Computed values

Task: estimate the DFT (r2SCAN) result for cubic Cu4Ga4Sr3 [I-43m].
Answer: interband ε2 (3 eV) 6.9 and interband ε2 (5 eV) 6.4

Q: What does DFT (r2SCAN) give for hexagonal Ga4Ti5 [P63/mcm]?
A: The interband ε2 (0.5 eV) is 66, the interband ε2 (0.75 eV) is 38, the interband ε2 (1 eV) is 32, the interband ε2 (1.25 eV) is 30, the interband ε2 (1.5 eV) is 24 and the interband ε2 (2 eV) is 17.

Task: estimate the DFT (r2SCAN) result for CaZn [Pnma].
Answer: interband ε2 (3 eV) 3.1 and interband ε2 (5 eV) 3.3

Q: What does DFT (r2SCAN) give for ScHfIrPd [F-43m]?
A: The interband ε2 (0.5 eV) is 44, the interband ε2 (0.75 eV) is 45, the interband ε2 (1 eV) is 43, the interband ε2 (1.25 eV) is 22, the interband ε2 (1.5 eV) is 15 and the interband ε2 (2 eV) is 8.3.